Computed values

DFT-r2SCAN predicts that Sr3TaO6 (space group C2/m) has a conventional cell volume of 309.4 Å³ and a number of formula units Z of 2.
SCAN+rVV10 predicts that Ba2SrO3 (space group Immm) has a conventional cell volume (Z = 2) of 235.8 Å³.
DFT-HSE06 gives PbAl2O5 (space group Cmcm) a unit-cell volume of 369.3 Å³, a number of formula units Z of 4 and a volume per atom of 11.54 Å³.
DFT-r2SCAN gives CoZnGe (space group Imm2) a volume of the conventional unit cell (18 atoms) of 252.9 Å³ and a volume per atom of 14.05 Å³.
DFT-r2SCAN predicts that BaNpVO6 (space group P312) has a unit cell volume (9 atoms) of 142.5 Å³.
r2SCAN+D3(BJ) predicts that TaW2S6 (space group Cm) has a unit cell volume of 329.2 Å³, a number of formula units Z of 2 and a volume per atom of 18.29 Å³.
r2SCAN+U gives tetragonal BaGd2Mn2O7 (space group P42/mnm) a cell volume V of 617.3 Å³ and a number of formula units Z of 4.
DFT (LDA) gives HfPtS3Te (space group P3m1) a cell volume (Z = 1) of 126.7 Å³.
DFT-r2SCAN gives TbY3S6 (space group P21/m) a cell volume of 465.4 Å³ and a number of formula units Z of 2.
DFT-r2SCAN gives Rb2K2CdBi2 (space group R-3m) a volume of the conventional unit cell (hexagonal axes) of 1037 Å³ and a number of formula units Z of 3.
DFT-PBEsol predicts that Cu3Ni (space group R-3m) has a unit cell volume (hexagonal axes, Z = 3) of 132.8 Å³ and a volume per atom of 11.07 Å³.
DFT-r2SCAN gives Sc7Al (space group P-3m1) a cell volume V of 373.4 Å³ and a number of atoms in the cell of 16.